According to r2SCAN, the Ca-Ag-Zn compound Ca₃AgZn₈ in R3m has an Im ε_inter at ħω = 3 eV of 7.6 and an Im ε_inter at ħω = 5 eV of 4.5.

At the r²SCAN+U level, MgMnGe₂O₆ in C2/c (calculated at 300 K) shows a phonon thermal conductivity of 8.1 W m-1 K-1, a k_L (no isotope scattering) of 8.2 W m-1 K-1, a polycrystalline lattice thermal conductivity (100 nm grain size) of 5.0 W m-1 K-1, a thermal diffusivity α (lattice only) of 3.0 mm²/s, a constant-volume volumetric heat capacity ρc_v of 2.68 MJ/(m³ K) and a heat-capacity-weighted anharmonic linewidth (% of frequency) of 1.6.